Calculated properties

Ga3AlP4 in P-43m | DFT (r2SCAN) | vibrational entropy S_vib at T = 50 K: 13.6 J/(mol K) | vibrational entropy S_vib at T = 100 K: 51.2 J/(mol K) | vibrational entropy S_vib at T = 200 K: 130.4 J/(mol K) | vibrational entropy S_vib at T = 298 K: 193.6 J/(mol K) | vibrational entropy S_vib at T = 600 K: 321.6 J/(mol K) | vibrational entropy S_vib at T = 1000 K: 421.6 J/(mol K)
a-SiB0.127N0.139 (2.330 g/cm3) | r2SCAN+rVV10 (remark: a learned potential made the glass) | vibrational contribution to the entropy at 300 K: 2.16 k_B per atom | energy of zero-point motion: 71.2 meV/atom
K2AuBi in Cmcm, orthorhombic | r2SCAN+rVV10 | vibrational entropy S_vib at T = 50 K: 52.4 J/(mol K) | vibrational entropy S_vib at T = 100 K: 105.6 J/(mol K) | vibrational entropy S_vib at T = 200 K: 169.6 J/(mol K) | vibrational entropy S_vib at T = 298 K: 208.8 J/(mol K) | vibrational entropy S_vib at T = 600 K: 278.0 J/(mol K) | vibrational entropy S_vib at T = 1000 K: 328.8 J/(mol K)
Y3Au2Ga4 in C2/m, monoclinic | DFT (r2SCAN) | E above hull: 24 meV/atom | atomization energy per atom: 4.24 eV atom⁻¹ | N(EF): 0.32 per eV per atom | γ_bare: 6.75 mJ/(mol K²) | density: 8.39 g/cc | ΔEf with SOC: -0.866 eV atom⁻¹
Mg18In11 in Cm, monoclinic | DFT (r2SCAN) | E above hull: 48 meV/atom | atomization energy per atom: 2.06 eV atom⁻¹ | N(EF): 0.35 per eV per atom | γ_bare: 23.5 mJ/(mol K²) | density: 4.22 g/cc
Gd3InN in Pm-3m, cubic | DFT (r2SCAN) | CV,m at 50 K: 54.0 J/(mol K) | CV,m at 100 K: 88.0 J/(mol K) | CV,m at 200 K: 110.5 J/(mol K) | CV,m at 298 K: 117.5 J/(mol K) | CV,m at 600 K: 123.0 J/(mol K) | CV,m at 1000 K: 124.0 J/(mol K)
LaCr2SiGeC in P4mm, tetragonal | PBEsol+DMFT | electronic specific-heat coefficient γ: 36.498 mJ/(mol K²)
RuSn8 in P-62m, hexagonal | PBEsol+DMFT | electronic specific-heat coefficient γ: 13.869 mJ/(mol K²)
Ba3Fe2TiO9 in P-3m1, trigonal | r2SCAN+U | E above hull: 51 meV/atom | N(EF): 0.17 per eV per atom | γ_bare: 6.1 mJ/(mol K²) | density: 6.30 g/cc
Lu3ZrO in Pm-3m | DFT (r2SCAN) | lowest zone-centre optic mode frequency (negative when imaginary): 98.49 cm-1 | mean linear thermal expansivity at 300 K: 11.54 ×10⁻⁶ K⁻¹ | Gruneisen gamma at 300 K: 1.513 | constant-pressure heat capacity (Cp) at 300 K: 124.20 J/(mol K) | S_298.15: 198.30 J/(mol K)
BaZn in Pm-3m, cubic | DFT (r2SCAN) | mass-specific heat capacity at 300 K: 0.255 J/g·K | Cel: 1.0 J/(mol K)
CuAg4 in C2/m | DFT (r2SCAN) | E above hull: 45 meV/atom | atomization energy per atom: 3.03 eV atom⁻¹ | N(EF): 0.27 per eV per atom | γ_bare: 3.15 mJ/(mol K²) | density: 10.19 g/cc